CrCsGe2Br8 (space group P-3, no. 147) was studied in r2SCAN+U+rVV10, where its convex hull distance ΔE_hull equals 36 meV/atom and its density equals 4.37 g/cm^3.